Calculated properties

r2SCAN predicts that MgHg2CdSe4 [I-42m] has a Frohlich binding (hole) of 22 meV and a Frohlich binding (electron) of 9 meV.